DFT results

## InAg2AsO4 in I-42m
DFT (PBE) results
conventional cell volume: 270.1 Å³
number of formula units Z: 2

## HfNb3Ti2N6 in P3m1
r2SCAN meta-GGA results
unit cell volume: 125.3 Å³
number of formula units Z: 1